Simulation summary

Task: estimate the r²SCAN result for YInO3 (space group Cm).
Answer: average distance d_avg from Y to the 6 nearest atoms 2.304 Å and average distance d_avg from In to the 6 nearest atoms 2.231 Å